Computed values

Calculations on InSeCl (P21/m) with HSE06 yield a calculated smallest valence-to-conduction band separation at the same k-point of 2.39 eV.
With r2SCAN, we obtain for K2PaF7 (C2/c) a ρ of 4.81 g cm⁻³, an energy relative to the most stable decomposition products of -28 meV/atom and a cohesive energy of 5.19 eV/atom.
Calculations on TlCoS2 (R-3m) with r2SCAN+rVV10 yield a ρ of 7.41 g cm⁻³, an energy relative to the most stable decomposition products of 69 meV/atom, a cohesive energy of 3.80 eV/atom and a DOS at E_F of 0.39 per eV per atom.
With r2SCAN, we obtain for HfZrO4 (I4_1/a) a net spin moment of 0.0 μ_B/atom.
With r2SCAN+rVV10, we obtain for CaSnPBr (R3m) a calculated smallest valence-to-conduction band separation at the same k-point of 1.81 eV.
With AM05, we obtain for rutile SnO2 (P4_2/mnm) a reciprocal of the direction-averaged inverse hole effective mass of 1.463 mₑ.
With r2SCAN, we obtain for Na3Ag2Cu(CN)6 (C2/m) an enthalpy of formation of 0.0 eV/atom.
Calculations on RbNaO (Pnma) with r2SCAN+rVV10 yield a ρ of 4.01 g cm⁻³, an energy relative to the most stable decomposition products of 40 meV/atom and a cohesive energy of 2.83 eV/atom.
Calculations on SrSn3 (R3m) with r2SCAN yield a net spin moment of 0.0 μ_B/atom.
Calculations on BiTeCl (P6_3mc) with vdW-DF3-opt2 yield a volume of 33 Å^3/atom.
Calculations on Ga3AlP4 (P3m1) with PBEsol yield a calculated E_g of 1.3 eV.
Calculations on LiSr2AuSb2 (P-6m2) with LDA yield a volume of 26 Å^3/atom.
With r2SCAN+rVV10, we obtain for Li2MgSnSe4 (Pc) a net spin moment of 0.0 μ_B/atom.
With PBEsol, we obtain for vacancy-ordered double perovskite Rb2SnCl6 (at 1.5 GPa) a lowest zone-centre optic mode frequency (negative when imaginary) of 36.46 cm⁻¹.
Calculations on a sheet of GaS (R-3m) (1 layer) with SevenNet-0+D3(BJ) (machine-learned potential) yield a cleavage energy E_cl of 0.3 J/m².
With r2SCAN+D3, we obtain for Al2SbAsTe6 (Pm) a net spin moment of 0.0 μ_B/atom.